crystal	space group	system	theory	result
MgO	Fm-3m	temperature: 300, carriers: electrons, doping: 19	r²SCAN	electron mobility μ_e at room temperature along the second-highest-mobility axis (AMSET) 234 cm²/(V s); Fröhlich scattering fraction for electrons in the impurity-free crystal at room temperature 93 %; electron POP scattering rate at room temperature (undoped crystal) 18.6 per ps; AMSET carrier mobility at an n-type doping level of 10¹⁹ cm⁻³ and T = 300 K 121 cm²/(V s); electrical conductivity σ calculated with AMSET for 10¹⁹ cm⁻³ electron doping at room temperature 194 S/cm; peak dimensionless figure of merit for electron carriers at room temperature with an assumed phonon thermal conductivity κ_ph 0.12
trigonal LuCuCd2Se4	P3m1, No. 156	temperature: 300, bands: hse06, carriers: electrons, doping: 19	AMSET (r2SCAN's bands fitted to HSE06's, with spin-orbit coupling)	electron mobility μ_e at room temperature along the second-highest-mobility axis (AMSET) 262 cm²/(V s); Fröhlich scattering fraction for electrons in the impurity-free crystal at room temperature 97 %; electron POP scattering rate at room temperature (undoped crystal) 38.1 per ps; electrical conductivity σ calculated with AMSET for 10¹⁹ cm⁻³ electron doping at room temperature 497 S/cm; AMSET thermopower at n = 10¹⁹ cm⁻³ and T = 300 K -124 uV/K
tetragonal BaCdTe2	I4/mcm, No. 140	temperature: 300, carriers: electrons, doping: 19	r²SCAN	electron mobility μ_e at room temperature along the second-highest-mobility axis (AMSET) 25 cm²/(V s); electrical conductivity σ calculated with AMSET for 10¹⁹ cm⁻³ electron doping at room temperature 167 S/cm; CBM deformation potential E_def 1.6 eV